BaCuP [P6₃/mmc] by WC -> conventional cell volume (Z = 2) 135.7 Å³
MnFePt₂ [I4̄m2] by WC -> unit-cell volume (8 atoms) 110.9 Å³
MnVO3F3 [P1] by PBEsol -> conventional cell volume (Z = 1) 89.84 Å³
SrTi2O4 [Cmcm] by PBEsol -> unit cell volume (Z = 4) 311.7 Å³, volume per atom 11.13 Å³